* ErPd3S4 [Pm-3n]: DFT (r2SCAN) electron-phonon coupling strength 0.61, partial λ of the lowest three phonon branches relative to λ_tot 7 %, SC transition temperature with 4f magnetism ignored 2.2 K, anisotropic-gap critical temperature with the 4f electrons treated as non-magnetic 2.5 K, McMillan estimate of T_c with the 4f electrons treated as non-magnetic 2.5 K, Allen-Dynes superconducting critical temperature in the absence of 4f moments 2.6 K
* AsLa₈S₄Se₃ [R3̄m, #166]: DFT (r2SCAN) electron-phonon coupling strength 0.32, partial λ of the lowest three phonon branches relative to λ_tot 5 %, superconducting transition temperature 0.00 K, superconducting Tc from anisotropic theory 0.00 K, electronic heat capacity coefficient renormalised by electron-phonon coupling 23 mJ/(K² mol of formula units), total DOS at the Fermi level (both spins) 0.47 per eV per atom
* γ-Al₁₂Mg₁₇: DFT (r2SCAN) electron-phonon coupling strength 0.30, partial λ of the lowest three phonon branches relative to λ_tot 12 %, superconducting transition temperature 0.00 K, superconducting Tc from anisotropic theory 0.00 K, electronic heat capacity coefficient renormalised by electron-phonon coupling 29 mJ/(K² mol of formula units), total DOS at the Fermi level (both spins) 0.33 per eV per atom
* Ge₂Pd₂Sm [I4/mmm, #139]: DFT (r2SCAN) electron-phonon coupling strength 0.51, partial λ of the lowest three phonon branches relative to λ_tot 43 %, SC transition temperature with 4f magnetism ignored 0.87 K, anisotropic-gap critical temperature with the 4f electrons treated as non-magnetic 0.97 K, McMillan estimate of T_c with the 4f electrons treated as non-magnetic 1.0 K, Allen-Dynes superconducting critical temperature in the absence of 4f moments 1.0 K
* YTaB4 [P6/mmm]: PBEsol+SOC electron-phonon coupling strength 0.19, partial λ of the lowest three phonon branches relative to λ_tot 31 %, superconducting transition temperature 0.00 K, superconducting Tc from anisotropic theory 0.00 K, electronic heat capacity coefficient renormalised by electron-phonon coupling 2.4 mJ/(K² mol of formula units), total DOS at the Fermi level (both spins) 0.14 per eV per atom
* TaB2 [I41/amd]: DFT (r2SCAN) electron-phonon coupling strength 0.77, partial λ of the lowest three phonon branches relative to λ_tot 37 %, superconducting transition temperature 9.6 K, superconducting Tc from anisotropic theory 9.9 K, McMillan superconducting critical temperature 11 K, superconducting transition temperature from the Allen–Dynes formula 12 K
* antiperovskite CLa₃Pb: DFT (r2SCAN) electron-phonon coupling strength 0.73, partial λ of the lowest three phonon branches relative to λ_tot 23 %, superconducting transition temperature 3.6 K, superconducting Tc from anisotropic theory 4.6 K, McMillan superconducting critical temperature 4.2 K, superconducting transition temperature from the Allen–Dynes formula 4.3 K
* D022 Ga₃Hf [I4/mmm, #139]: PBEsol+SOC electron-phonon coupling strength 0.27, partial λ of the lowest three phonon branches relative to λ_tot 33 %, superconducting transition temperature 0.00 K, superconducting Tc from anisotropic theory 0.00 K, electronic heat capacity coefficient renormalised by electron-phonon coupling 3.0 mJ/(K² mol of formula units), total DOS at the Fermi level (both spins) 0.25 per eV per atom